1. Ba3Fe3TaSi2O14 (P321, No. 150): r2SCAN+U band gap pressure coefficient -8.7 meV/GPa, calculated dE_g/d ln V 0.80 eV, calculated change in the smallest direct energy gap per unit volumetric strain 0.61 eV, log-log slope of magnetic moment versus volume 0.06, bulk modulus 92.1 GPa
2. Cs2CuBrCl6 (I4/mmm): r2SCAN+rVV10 band gap pressure coefficient -62.4 meV/GPa, calculated dE_g/d ln V 1.15 eV, calculated change in the smallest direct energy gap per unit volumetric strain 1.15 eV, bulk modulus 18.5 GPa
3. CaCO3-IIIb (P-1, No. 2): r2SCAN band gap pressure coefficient 48.1 meV/GPa, calculated dE_g/d ln V -2.78 eV, calculated change in the smallest direct energy gap per unit volumetric strain -3.23 eV, bulk modulus 57.8 GPa [experiment: CaCO3 (calcite, R-3c): bulk modulus = 73.2 GPa]
4. Ba2P2Se6 (R-3, No. 148): r2SCAN+rVV10 band gap pressure coefficient -70.8 meV/GPa, calculated dE_g/d ln V 2.26 eV, calculated change in the smallest direct energy gap per unit volumetric strain 3.62 eV, bulk modulus 31.9 GPa